First-principles data

Ge<sub>3</sub>Sn<sub>11</sub> in #160
functional: DFT-r2SCAN
conventional cell volume (hexagonal axes, Z = 3): 1368 Å³

NiPt in #1
functional: DFT-r2SCAN
volume of the conventional unit cell (12 atoms): 159.4 Å³
volume per atom: 13.28 Å³

HfZr<sub>3</sub>W<sub>4</sub>N<sub>4</sub> in #107
functional: MACE-MPA-0 (machine-learned potential)
cell volume: 324.7 Å³
number of formula units Z: 2

Pb<sub>2</sub>InGaTe<sub>5</sub> in #8
functional: r²SCAN+rVV10
cell volume: 4975 Å³
number of formula units Z: 16